Computed values

At the r2SCAN with the gap of HSE06, with independent particles level, X1-lanthanum oxyorthosilicate shows a largest principal refractive index at 532 nm of 1.90.